Simulation summary

Calculations on K3Ge3Ta3SiO17 (space group P3m1) with a learned potential, on a structure that the potential relaxed and DFT didn't yield a V_MLIP (MLIP-relaxed geometry, not DFT-relaxed) of 10.86 A^3/atom, a MLIP formation energy (MLIP-relaxed structure, no DFT relaxation) of -2.563 eV atom⁻¹ and a MLIP energy above competing phases (MLIP-relaxed structure, no DFT relaxation) of 104 meV per atom.